Formula, Symmetry, System, Method, Remark, Result
YBiSe3, P21/m, "Se vacancy, site 2e at 0.75 0.25 -0.02, in the growth that favours it most", r2SCAN+rVV10 with HSE06 band edges, further charges may be stable, formation energy with Fermi level at valence band top (charge +2) -0.42 eV; formation energy with Fermi level at valence band top (charge +1) 0.39 eV; formation energy with Fermi level at valence band top (charge 0) 0.93 eV; formation energy with Fermi level at valence band top (charge -1) 2.45 eV; formation energy with Fermi level at valence band top (charge -2) 3.57 eV
Ba₅In₄Te₄S₇, Imm2, -, "AMSET without the carriers' screening of phonons (r2SCAN's bands fitted to HSE06's, with spin-orbit coupling)", -, share of polar phonons in the pure crystal's scattering of holes at 900 K 96 %; ratio of the best axis's peak power factor with holes at 900 K by AMSET to the worst axis's at that doping 18.8; peak power factor with holes at 900 K by AMSET along the best axis 1.9 μW/(cm K²); conductivity with 10¹⁹ holes per cm³ at 900 K by AMSET 3 S/cm; mobility with 10¹⁹ holes per cm³ at 900 K by AMSET 2 cm²/(V s)
Au₃TaTe₄, P4̄3m, -, r2SCAN+rVV10, -, energy above hull 8 meV/atom; cohesive energy 3.92 eV/atom; density 8.88 g/cm³; formation energy with spin-orbit coupling -0.191 eV/atom
NaCaAsO₄, Pnma, at 300 K, r2SCAN, -, lattice thermal conductivity within one 100 nm grain (a) 2.4 W/(m K); lattice thermal conductivity within one 100 nm grain (b) 3.1 W/(m K); lattice thermal conductivity within one 100 nm grain (c) 2.9 W/(m K)